{"formula": "Cu5Pt6Co", "sg": "#71", "xc": "PET-OMat-S (machine-learned potential)", "unit cell volume [Å³]": 330.6, "number of formula units Z": 2}
{"formula": "Lu2PBi", "sg": "#129", "xc": "MACE-MPA-0 (machine-learned potential)", "unit cell volume [Å³]": 221.6, "number of atoms in the cell": 8}
{"formula": "Zn4CoHf5", "sg": "#123", "xc": "DFT-r2SCAN", "unit cell volume [Å³]": 171.5, "number of formula units Z": 1}
{"formula": "CrMnF5", "sg": "#15", "xc": "DFT-HSE06", "unit cell volume (28 atoms) [Å³]": 365.7}
{"formula": "AlGa2InAs4", "sg": "#121", "xc": "DFT-PBEsol", "unit cell volume [Å³]": 383.7, "number of formula units Z": 2}
{"formula": "YBiSe", "sg": "P4/nmm", "xc": "r2SCAN+rVV10", "unit cell volume [Å³]": 160.0, "number of atoms in the cell": 6}
{"formula": "TiScBi2O6", "sg": "#146", "xc": "DFT-PBEsol", "unit cell volume (hexagonal axes) [Å³]": 380.2, "number of formula units Z": 3}
{"formula": "CuNpCsS3", "sg": "#63", "xc": "CHGNet 0.3.0 (machine-learned potential)", "unit cell volume [Å³]": 628.0, "number of atoms in the cell": 24, "volume per atom [Å³]": 26.17}